DFT results

Formula & Symmetry & System & Method & Theoretical band gap [eV] \\
\hline
ScTiP2 & R-3m, #166 & at 5 GPa & hybrid DFT (HSE06) & 0.00 \\